First-principles data

We ran WC on LaNi2P2 [I4/mmm] and found that its DOS within ~0.4 eV of E_F is 0.435 states/eV per atom. We ran r²SCAN on Cs2LiInCl6 [P-3m1] (+0.75% uniaxial strain parallel to [1-100]) and found that its calculated minimum direct energy gap is 4.235 eV. When Sr3Fe2WO9 [C2/m] is calculated with r²SCAN+U and HSE06, the maximum polar-mode LO frequency ω_LO is 843 cm-1. When holes in Sr3Bi2 [R-3] is calculated with r²SCAN + spin-orbit coupling (remark: The undoped crystal's own electrons and holes change the coefficient by 10 μV/K or more up to 10¹⁸ per cm³ at 300 K, up to 10¹⁹ at 600 K and up to 10¹⁹ at 900 K, and the second set's often at heavier doping and lower temperature too. Those values hang on the gap, and on giving electrons and holes the same relaxation time. r2SCAN usually makes a gap too narrow. HSE06 gives these bands a gap of 0.25 eV), the thermopower S with 1e+18 carriers/cm³ at 300 K is 334 uV/K, the thermopower S with 1e+19 carriers/cm³ at 300 K is 178 uV/K and the thermopower S with 1e+20 carriers/cm³ at 300 K is 45 uV/K. When AgBiNiF6 [P-31c] is calculated with r²SCAN+U, the Bader partial charge averaged over Ag sites is 0.82 e, the Bader partial charge averaged over Bi sites is 2.25 e, the Bader partial charge averaged over Ni sites is 1.48 e and the Bader partial charge averaged over F sites is -0.76 e. When holes in Bi2(CO3)3 [I213] is calculated with HSE06 + spin-orbit coupling, the thermopower S with 1e+18 carriers/cm³ at 300 K is 587 uV/K, the thermopower S with 1e+19 carriers/cm³ at 300 K is 391 uV/K, the thermopower S with 1e+20 carriers/cm³ at 300 K is 211 uV/K and the thermopower S with 1e+21 carriers/cm³ at 300 K is 92 uV/K. When Mg2ZrRh4In [P4/mmm] is calculated with PET-OMat-S (machine-learned potential), the cell volume per atom is 16.2 Å³/atom. We ran r²SCAN+U on MgFeTeO6 [P312] and found that its ∂E_g/∂p is -7.6 meV/GPa, its calculated hydrostatic deformation potential of the gap (dE_g/dlnV) is 0.87 eV, its calculated derivative of the smallest direct gap with respect to ln V is 0.33 eV, its logarithmic volume derivative of the magnetic moment is 0.21 and its bulk modulus B is 115 GPa. When Mg3Hf2TaN6 [C2/m] is calculated with r²SCAN, the reflectance at 450 nm is 23 %, the reflectance at 550 nm is 16 %, the reflectance at 633 nm is 12 % and the reflectance at 650 nm is 11 %. We ran r²SCAN on the (001) surface of BaNb2O6 [Pmma] (ending in half a plane of O over O, from the bulk band edges) and found that its surface ionization potential (IP) is 6.92 eV. We ran HSE on Sr10N4SeS3 [P1] (-3% (010) biaxial strain) and found that its first-shell S bond distance (max.) is 3.122 Å and its out-of-plane strain ε_⊥ for the (010) orientation is 1.644 %. We ran HSE12s on Cu2MgSiS4 [Pc] and found that its calculated minimum direct energy gap is 3.484 eV. When Cu2MgSiS4 (orthorhombic, Pmn21) is measured, the band gap is 3.2 eV. We ran r²SCAN on SrCaPdAg [Amm2] and found that its interband imaginary permittivity ε″ at 0.5 eV is 26, its interband imaginary permittivity ε″ at 0.75 eV is 19, its interband imaginary permittivity ε″ at 1 eV is 16, its interband imaginary permittivity ε″ at 1.25 eV is 19, its interband imaginary permittivity ε″ at 1.5 eV is 19 and its interband imaginary permittivity ε″ at 2 eV is 12. When BaCaN4 [C2] (-1% (001) biaxial strain) is calculated with GGA-PBEsol, the lowest Γ-point phonon frequency excluding acoustic modes (imaginary reported as negative) is 124.0 cm-1. We ran mTASK on CsRbInBiI6 [R3] and found that its calculated energy gap is 1.18 eV. When a neutral Cu vacancy in CuP10 [P-1] (site 2i at 0.23 0.82 0.75, Cu-rich) is calculated with r²SCAN+rVV10, the E_f (unrelaxed) is 1.67 eV. We ran r²SCAN on La2TiAu4O2 [I4/mmm] and found that its theoretical density is 11.75 g/cm^3, its energy above the convex hull of competing phases is 72 meV atom⁻¹, its E_coh per atom is 5.26 eV per atom and its Fermi-level density of states is 0.44 per eV per atom. When Zn2PN3(100) deposited on TlCl(110) is calculated with r²SCAN+rVV10 with HSE06 band edges, the E_v(Zn2PN3) - E_v(TlCl) is -0.03 eV and the E_c(Zn2PN3) - E_c(TlCl) is 1.92 eV. We ran r²SCAN on Zr2Cu [C2/m] and found that its unscreened plasma energy of the conduction electrons is 3.01 eV, its lowest of the three principal unscreened plasma energies is 2.36 eV, its energy of the lowest-lying plasmon is 15.87 eV, its plasmonic figure of merit −ε′/ε″ at 633 nm is 0.29, its solar absorptance of an opaque sample is 38 % and its daylight transmittance of a 10 nm film is 22 %. We ran PBEsol+D3(BJ) on BTe [P-3m1] and found that its calculated minimum direct energy gap is 2.231 eV. When TaMnRh2 [P4/mmm] is calculated with MACE-MPA-0 (machine-learned potential), the compression modulus is 216 GPa. When WO2 [Fm-3m] is calculated with r²SCAN+U, the root-mean-square displacement of W along one axis at 298 K is 0.042 Å and the root-mean-square displacement of O along one axis at 298 K is 0.056 Å. We ran r²SCAN+U on Rb2NaPuBr6 [P21/c] and found that its calculated energy gap is 2.02 eV. When ringwoodite (Mg2SiO4) is calculated with r²SCAN, the lattice contribution to the thermal conductivity along a at 300 K (Boltzmann transport, r2SCAN functional) is 33.17 W/(m·K), the component of the lattice thermal conductivity tensor along b at 300 K (DFT-r2SCAN, BTE) is 33.17 W/(m·K), the κ_ph ∥ c (300 K, BTE, r2SCAN) is 33.17 W/(m·K), the phonon MFP at 50% of cumulative κ_L at 300 K from the Boltzmann transport equation with r2SCAN is 60.9 nm, the isotopically pure average lattice thermal conductivity at 300 K (r2SCAN, BTE) is 34.43 W/(m·K) and the fractional four-phonon contribution to the inverse lifetime of heat-carrying phonons at 300 K from Boltzmann transport theory at the r2SCAN level is 3.5 %. As measured, Mg2SiO4 (forsterite, Pnma) has a thermal conductivity of 3.336 W/(m K) (ceramic) and a thermal conductivity of 3 W/(m K) (ceramic, 298 K).